When zinc replacing aluminum complexed with a nitrogen vacancy in wurtzite aluminum nitride in P6<sub>3</sub>mc is calculated with DFT-HSE06, the E<sub>bind</sub> (p-type limit, E<sub>F</sub> = E<sub>v</sub>, energy released on pairing) is 1.57 eV, the E<sub>bind</sub> (E<sub>F</sub> = E<sub>v</sub> + E<sub>g</sub>/2, energy released on pairing) is 1.50 eV, the E<sub>bind</sub> (n-type limit, E<sub>F</sub> = E<sub>c</sub>, energy released on pairing) is -0.03 eV and the E<sub>bind</sub> (neutral pair from neutral constituents, energy released on pairing) is 4.84 eV.

We ran r2SCAN+rVV10 on C<sub>12</sub>H<sub>18</sub>O<sub>4</sub> in Cc and found that its elastic constant C<sub>46</sub> is -2.3 GPa.

We ran r2SCAN+rVV10 on C<sub>13</sub>H<sub>9</sub>NOS in P2<sub>1</sub> and found that its nearest-neighbour C–H distance is 1.08 Å, its nearest-neighbour C–O distance is 1.23 Å, its nearest-neighbour C–N distance is 1.33 Å, its C–C nearest-neighbor distance is 1.38 Å and its nearest-neighbour C–S distance is 1.74 Å.

When calcium ferrite (CaFe<sub>2</sub>O<sub>4</sub>) (at T = 600 K) is calculated with r2SCAN+U, the size of cubic forces relative to harmonic forces in per cent for classical thermal motion is 21, the Γ<sub>4ph</sub> as a percentage of Γ<sub>total</sub> for heat-carrying phonons is 9 and the percentage contribution of tunneling to thermal conductivity is 24.